We ran r²SCAN on Sr2RhHfO6 (space group C2/m, no. 12) and found that its density of states at the Fermi level is 0.38 per eV per atom.
When Ti8AlBi2 (space group C2/m, no. 12) is calculated with r²SCAN, the density of states at the Fermi level is 0.52 per eV per atom.
We ran r²SCAN on Ca5ZnPb3 (space group P6_3/mcm, no. 193) and found that its density of states at the Fermi level is 0.73 per eV per atom.
We ran r²SCAN on Ta3Ru (space group P4/mmm, no. 123) and found that its density of states at the Fermi level is 0.36 per eV per atom.
When FeGaAl (space group Pmmm) is calculated with r²SCAN, the density of states at the Fermi level is 0.087 per eV per atom.
We ran r²SCAN on CoNiPt (space group I4mm, no. 107) and found that its density of states at the Fermi level is 0.74 per eV per atom.
We ran r²SCAN on ordered CaIn0.75Al0.25 (space group P4/mmm, no. 123) and found that its density of states at the Fermi level is 0.41 per eV per atom.
When Ti2Ru3Ge (space group Cmmm, no. 65) is calculated with r²SCAN, the density of states at the Fermi level is 0.11 per eV per atom.
We ran r²SCAN on Mg2AgAl (space group Amm2, no. 38) and found that its density of states at the Fermi level is 0.30 per eV per atom.
When Ca2Au15In2 (space group R-3m) is calculated with r²SCAN, the density of states at the Fermi level is 0.37 per eV per atom.
When ZrTi2Ni2 (space group P4/mbm, no. 127) is calculated with r²SCAN, the density of states at the Fermi level is 0.91 per eV per atom.
We ran r²SCAN on Sr2ZnGa3Al4 (space group P-4m2) and found that its density of states at the Fermi level is 0.22 per eV per atom.
When La2ScHfP4 (space group P2/m, no. 10) is calculated with r²SCAN, the density of states at the Fermi level is 0.22 per eV per atom.
We ran r²SCAN on Y2Pt5Ga (space group I4mm, no. 107) and found that its density of states at the Fermi level is 0.28 per eV per atom.
We ran r²SCAN on MgAu2Al (space group P4/mmm, no. 123) and found that its density of states at the Fermi level is 0.25 per eV per atom.
When Ca2IrZn2 (space group C2/m) is calculated with r²SCAN, the density of states at the Fermi level is 0.43 per eV per atom.
We ran r2SCAN+rVV10 on α″-Cd3As2 (space group P4_2/nmc, no. 137) and found that its density of states at the Fermi level is 0.003 per eV per atom.
When HfTa6Sn6 (space group P6/mmm, no. 191) is calculated with r²SCAN, the density of states at the Fermi level is 0.39 per eV per atom.
When Y3Tl5 (space group Cmcm) is calculated with r²SCAN, the density of states at the Fermi level is 0.49 per eV per atom.
We ran r²SCAN on La2RhCu3Sb4 (space group P-4m2, no. 115) and found that its density of states at the Fermi level is 0.49 per eV per atom.
When Ni2Zn3 (space group R-3m, no. 166) is calculated with r²SCAN, the density of states at the Fermi level is 0.30 per eV per atom.
We ran r²SCAN on NbCo2B2 (space group I4/mmm) and found that its density of states at the Fermi level is 0.54 per eV per atom.
We ran r²SCAN on TiTaGaC (space group P6_3mc, no. 186) and found that its density of states at the Fermi level is 0.27 per eV per atom.
We ran r²SCAN on Sc4CS (space group Imma, no. 74) and found that its density of states at the Fermi level is 0.63 per eV per atom.